At the PBEsol level, the (10-10) facet of hexagonal Nb6FeAs2 [P-62m] (d_slab = 18.3 Å) shows a density of states N(E) averaged over approximately E_F ± 0.2 eV of 0.796 states/eV per atom.
According to HSE06 + spin-orbit coupling, electrons in In2(CN2)3 [R-3c] has a Seebeck coefficient (1e+18 cm⁻³ doping, 900 K) of -623 μV/K, a Seebeck coefficient (1e+19 cm⁻³ doping, 900 K) of -425 μV/K, a Seebeck coefficient (1e+20 cm⁻³ doping, 900 K) of -233 μV/K and a Seebeck coefficient (1e+21 cm⁻³ doping, 900 K) of -81 μV/K.
According to r2SCAN, orthorhombic Sc6CoPt5 [Cmmm] has a Sc 3d partial density of states at the Fermi level per eV per Sc atom of 0.37, a Co 3d partial density of states at the Fermi level per eV per Co atom of 0.15 and a Pt 5d partial density of states at the Fermi level per eV per Pt atom of 0.21.
According to r2SCAN, tetragonal BaIr8P4 [I4/m] has a total DOS at the Fermi energy calculated with SOC of 0.34 per eV per atom.
At the r2SCAN level, IrZn [C2/m] shows an Ir 5d partial density of states at the Fermi level per eV per Ir atom of 0.34 and a Zn 3d partial density of states at the Fermi level per eV per Zn atom of 0.010.
At the r2SCAN level, hexagonal Ti2Pd2GaAl [P-6m2] shows a 3d orbital population per Ti atom (occupied states) of 2.8, a centroid of the occupied Ti 3d PDOS (E_F = 0) of -1.83 eV, a 4d orbital population per Pd atom (occupied states) of 9.2, a centroid of the occupied Pd 4d PDOS (E_F = 0) of -4.01 eV, a 4s orbital population per Ga atom (occupied states) of 1.2 and a centroid of the occupied Ga 4s PDOS (E_F = 0) of -7.14 eV.
According to r2SCAN, triclinic PbHg3CdZn4Sn3O16 [P1] has an energy above the convex hull of competing phases of 48 meV/atom and an E_coh per atom of 3.65 eV per atom.
According to r2SCAN+U, Ba2La2Mn4O11 [Cmmm] has a volume per atom of 12.9 Å³ per atom.
According to r2SCAN, CaLa8Rh4 [C2/m] has a density of states at the Fermi energy of 0.81 per eV per atom.
According to r2SCAN, orthorhombic TmPdAl [Pnma] has a reflectance (λ = 450 nm) of 57 %, a reflectance (λ = 550 nm) of 59 %, a reflectance (λ = 633 nm) of 59 % and a reflectance (λ = 650 nm) of 60 %.
At the r2SCAN level, monoclinic Ca2AlTaO6 [P21/c] shows an enthalpy of formation of -3.37 eV per atom.
According to r2SCAN, tetragonal ScNiIrSi2 [I-4m2] has a magnetic moment per atom of 0.00 μ_B/atom.
At the r2SCAN level, rhombohedral ZnGePAs [R3m] shows a crystallographic density D_x of 4.733 g/cm^3, a mean nearest-neighbour distance of 2.342 Å, an a of 3.927 Å, a lattice parameter c of 19.22 Å and an average nearest-neighbor distance at the 4-coordinate Ge site of 2.446 Å.
At the r2SCAN level, Mg6SSe5 [C2/m] shows a volume per atom of 20.0 Å³ per atom.
At the r2SCAN+rVV10 level, hexagonal Tl3SeI [P63/mmc] shows an electric field gradient V_zz at Tl of 22.2 ×10²¹ V/m², an asymmetry parameter η of the Tl EFG tensor of 0.95, an electric field gradient V_zz at Se of -2.81 ×10²¹ V/m², an asymmetry parameter η of the Se EFG tensor of 0.00, an electric field gradient V_zz at I of -8.40 ×10²¹ V/m² and an asymmetry parameter η of the I EFG tensor of 0.00.
At the r2SCAN+rVV10 level, 67HfO2·20ZrO2·13SiO2 glass (remark: a learned potential made the glass; this method failed its lab check; its conductivities tend to be low) shows a κ_AF(300 K) of 0.812 W/m-K and a heat diffusivity at room temperature of 0.330 mm²/s.